Computed values

r²SCAN+U run on Cu3SnBr2F6 (C2/m) finished: plasma energy ħω_p = 0.49 eV, Fermi-surface rms average of v_F = 0.97 ×10⁵ m/s, product of resistivity and mean free path = 220 ×10⁻¹⁶ Ω m², ħω_p,min = 0.09 eV, ħω_p (max) = 0.74 eV, ρλ product along the best axis = 107 ×10⁻¹⁶ Ω m²
DFT (r2SCAN) run on Sc2Ir (Fd-3m) finished: plasma energy ħω_p = 1.43 eV, Fermi-surface rms average of v_F = 1.15 ×10⁵ m/s, product of resistivity and mean free path = 30.1 ×10⁻¹⁶ Ω m²
DFT (r2SCAN) run on Mg14SiBi (P-6m2) finished: plasma energy ħω_p = 4.82 eV, Fermi-surface rms average of v_F = 7.20 ×10⁵ m/s, product of resistivity and mean free path = 16.2 ×10⁻¹⁶ Ω m², ħω_p,min = 4.36 eV, ħω_p (max) = 5.62 eV, ρλ product along the best axis = 12.6 ×10⁻¹⁶ Ω m²
DFT (r2SCAN) run on CoNi3Pd (P21/m) finished: plasma energy ħω_p = 5.48 eV, Fermi-surface rms average of v_F = 3.31 ×10⁵ m/s, product of resistivity and mean free path = 8.59 ×10⁻¹⁶ Ω m², ħω_p,min = 4.78 eV, ħω_p (max) = 6.33 eV, ρλ product along the best axis = 5.91 ×10⁻¹⁶ Ω m²